Computed values

[r²SCAN with HSE06 band edges] beta-strontium imide, substitutional silicon on the nitrogen site, in the growth that favours it most (remark: further charges may be stable): formation energy E_f of the defect with charge +2 for a Fermi level at the top of the valence band = 2.44 eV, formation energy E_f of the defect with charge +1 for a Fermi level at the top of the valence band = 3.84 eV, formation energy E_f of the defect with charge 0 for a Fermi level at the top of the valence band = 5.56 eV, formation energy E_f of the defect with charge -1 for a Fermi level at the top of the valence band = 7.18 eV